PBEsol on HSE06 bands gives n-type carriers in wurtzite BP (space group P63mc) a 300 K effective mass for conductivity in the a direction of 0.41 m_e and a m*_cond (∥ c, 300 K) of 0.24 m_e.